We ran DFT-LDA on Cu2In2SnSb (R3m) (on the lattice of Au2In2SnSb) (remark: doubtful) and found that its density of states within about 0.2 eV of the Fermi level is 0.378 states/eV per atom.